Hg2ZnO3 (P21/c)
functional: r2SCAN+rVV10
formation energy per atom: -0.77 eV per atom

La2RuRh4B4 (Fmmm)
functional: r2SCAN
formation energy per atom: -0.74 eV per atom